| compound | space group | theory | result |
|---|---|---|---|
| Pt$_{4}$SeS$_{3}$ | I$\bar{4}$2m | HISS | volume of the unit cell (16 atoms) 307.3 Å³ |
| La$_{2}$Pd$_{2}$In | P4/mbm | GGA-PBE | volume of the unit cell (10 atoms) 252.1 Å³ |
| NiFe | P4/nmm | MACE-MPA-0 (machine-learned potential) | volume of the unit cell (4 atoms) 46.09 Å³ |
| Hf3TiBi2As2 | P3m1 | PET-MAD-S 1.6 (machine-learned potential) | volume of the unit cell 173.7 Å³; number of formula units Z 1 |
| HfZr3CN2 | C2 | GGA-PBEsol | volume of the unit cell (Z = 2) 192.2 Å³ |
| Ni$_{3}$Pt | P4/mmm | r2SCAN meta-GGA | volume of the unit cell 47.60 Å³; number of formula units Z 1; volume per atom 11.90 Å³ |
| MoW$_{3}$Ir$_{2}$Cu$_{2}$ | C222 | HSE06 hybrid DFT | volume of the unit cell 227.7 Å³; number of atoms in the cell 16 |
| Rb4PdPtH4 | Cmmm | r2SCAN meta-GGA | volume of the unit cell (20 atoms) 468.8 Å³; volume per atom 23.44 Å³ |
| In$_{2}$B$_{2}$As$_{3}$P | Fmm2 | r2SCAN meta-GGA | volume of the unit cell 629.6 Å³; number of formula units Z 4 |
| Pb2SeTe | Pm | r2SCAN meta-GGA | volume of the unit cell 387.8 Å³; number of atoms in the cell 12 |
| HgCd$_{2}$SeTe$_{2}$ | P3m1 | GGA-PBEsol | volume of the unit cell 194.1 Å³; number of formula units Z 1; volume per atom 32.35 Å³ |
| CuAl2Se4 | I-42m | GGA-PBEsol | volume of the unit cell 315.8 Å³; number of formula units Z 2 |
| InGaTeS$_{2}$ | Cmc2$_{1}$ | PBEsol+D3(BJ) | volume of the unit cell (20 atoms) 472.8 Å³ |
| RuGaGe | F$\bar{4}$3m | HISS | volume of the unit cell (12 atoms) 195.5 Å³ |
| monoclinic MgWO$_{4}$ | - | HSE06 hybrid DFT | volume of the unit cell 131.3 Å³; number of atoms in the cell 12 |
| YAlSi$_{2}$ | P$\bar{3}$m1 | r2SCAN meta-GGA | volume of the unit cell 157.2 Å³; number of formula units Z 2 |